Calculated properties

Formula  Space group  Functional  Unit cell volume [Å³]  Number of atoms in the cell
monoclinic In5Al3P8  #8  PBEsol  747.9  32